Simulation summary

Within r²SCAN, MgP14Sn (Pnma) is found to have a G-modulus of 15.2 GPa, a modulus of elasticity of 38.0 GPa, a Poisson's ratio (μ) of 0.25, a density of 2.66 g/cm^3, a bulk modulus (K) of 18.1 GPa and a universal anisotropy index A^U of 5.5.

AuSn3Sr2Zn4 (P-4m2) was studied in r²SCAN, where its interband imaginary permittivity ε″ at 0.5 eV equals 31, its interband imaginary permittivity ε″ at 0.75 eV equals 27, its interband imaginary permittivity ε″ at 1 eV equals 21, its interband imaginary permittivity ε″ at 1.25 eV equals 16, its interband imaginary permittivity ε″ at 1.5 eV equals 15 and its interband imaginary permittivity ε″ at 2 eV equals 24.

Within r²SCAN, Na2CaPaS4 (P2/m) is found to have a size of the spin moment per protactinium atom with spin-orbit interaction included of 0.84 μ_B.

Ti0.65Pb0.19Nb0.16O1.89 glass was studied in r²SCAN+rVV10 (remark: a learned potential made the glass), where its average BEC of Nb equals 6.04 e, its average BEC of O equals -2.66 e, its average BEC of Pb equals 3.46 e and its average BEC of Ti equals 5.22 e.

Within r²SCAN, IrMnS3 (R-3) is found to have a bulk elastic modulus of 104 GPa.

VF3·3H2O (R3m) was studied in r²SCAN+U+rVV10, where its mean atomic volume equals 9 Å³ per atom.

Within r²SCAN, LaNi2Pd2Pt (Cmmm) is found to have an average distance between Ni and its 8 nearest neighbours of 2.668 Å.

Within r²SCAN, As3Sc6Se2Te (C2/m) is found to have an intraband plasma frequency of 3.69 eV, an RMS Fermi velocity of 5.08 ×10⁵ m/s, a bulk resistivity × electron mean free path of 19.2 ×10⁻¹⁶ Ω m², a minimum plasma frequency of 3.04 eV, a maximum Drude plasma frequency of 4.10 eV and a resistivity–mean free path product along the best axis of 16.4 ×10⁻¹⁶ Ω m².